Sr2CoGaO5 (space group Cmc2_1) by r2SCAN+U => antiferromagnetic ordering temperature 43 K, mean-field ordering temperature 93 K, Curie-Weiss temperature θCW 64 K, magnon band width 22 meV, highest magnon speed 2.2 km s⁻¹, smallest spin wave velocity 1.1 km s⁻¹
Ti8Ga2C3N3 (space group P-3m1) by r2SCAN meta-GGA (remark: metallic, and in good metals electrons carry most of the heat) => ratio of bulk modulus to shear modulus 1.34, longitudinal acoustic velocity 8.59 km s⁻¹, shear sound velocity 5.25 km s⁻¹, Debye sound velocity vD 5.80 km s⁻¹, Debye temperature (ΘD) 764 K, theoretical minimum κL 2.1 W/(m K)
Ca19In8N7 (space group Fm-3m) by r2SCAN meta-GGA => bulk modulus under hydrostatic loading 51.2 GPa
SrZn2As2 (space group P-3m1), Li_{Sr} defect, optimal growth conditions for forming the defect by r2SCAN with HSE06 band edges => E_form (EF at midgap) -0.11 eV
Zr4N3Cl2 (space group P-3m1) by r2SCAN+D4 => ΔEf -2.00 eV per atom
Pt3Ge (space group C2/m), (11-1) surface, ending in Pt over PtGe by r2SCAN meta-GGA => surface energy γ 1.42 J m-2
CuAlTe1.25Se0.75 (space group I-42d), substitutionally disordered alloy by r2SCAN+rVV10 => ΔEf -0.51 eV per atom
RhSnSbO6 (space group P4_2nm), p-type conduction by r2SCAN with spin–orbit coupling (remark: The undoped crystal's own electrons and holes change the coefficient by 10 μV/K or more up to 10¹⁸ per cm³ at 900 K, and the second set's often at heavier doping and lower temperature too. Those values hang on the gap, and on giving electrons and holes the same relaxation time. r2SCAN usually makes a gap too narrow. HSE06 gives these bands a gap of 2.65 eV; The holes are so heavy that they may hop rather than move in bands, which the calculation assumes) => (S²σ/τ)_max at room temperature 13 ×10¹⁰ W/(m K² s), (S²σ/τ)_max at T = 600 K 15 ×10¹⁰ W/(m K² s), (S²σ/τ)_max at T = 900 K 15 ×10¹⁰ W/(m K² s)
Sc4CoRh2 (space group R-3m) by r2SCAN meta-GGA => orbital-resolved DOS at EF for Sc 3d (eV⁻¹ per Sc atom) 0.58, orbital-resolved DOS at EF for Co 3d (eV⁻¹ per Co atom) 0.44, orbital-resolved DOS at EF for Rh 4d (eV⁻¹ per Rh atom) 0.13
La4TiAsTe2 (space group P2/m) by DFT (PBEsol) => magnetic moment 0.38 Bohr magnetons per atom
double perovskite Sr2YbRuO6 by r2SCAN meta-GGA => avg. Bader charge (Sr) 1.62 e, avg. Bader charge (Yb) 2.11 e, avg. Bader charge (Ru) 2.15 e, avg. Bader charge (O) -1.25 e
Ca2NiPd (space group Fm-3m) by HSE06 hybrid DFT (remark: doubtful: a missing or small moment may come from starting with too little spin, or none) => lowest optical-branch frequency at the BZ center (negative for an imaginary mode) 73.25 cm^-1
Y2Pd3AuGa4 (space group P-4m2) by r2SCAN meta-GGA (remark: metallic, and in good metals electrons carry most of the heat) => ratio of bulk modulus to shear modulus 5.78, longitudinal acoustic velocity 4.04 km s⁻¹, shear sound velocity 1.52 km s⁻¹, Debye sound velocity vD 1.72 km s⁻¹, Debye temperature (ΘD) 193 K, theoretical minimum κL 0.56 W/(m K)
Ge (germanium), As_{Ge}-B_{Ge} pair by HSE06 hybrid DFT => pair binding energy for (As_{Ge}-B_{Ge})^× from As_{Ge}^• + B_{Ge}′ (positive means attraction) 0.23 eV
Zr3AsP2 (space group P63/mmc) by r2SCAN meta-GGA => electric field gradient (EFG) Vzz at arsenic nuclei -0.83 ×10²¹ V/m², EFG asymmetry parameter η at the As site 0.00, unsigned quadrupole coupling constant (QCC) of As 6.24 MHz, As NQR frequency ν_NQR (highest line) 3.12 MHz, electric field gradient (EFG) Vzz at phosphorus nuclei 0.50 ×10²¹ V/m², EFG asymmetry parameter η at the P site 0.00
CuBiO3 (space group P21/c), (001) surface, 12.6 Å film by HISS => theoretical band gap 2.33 eV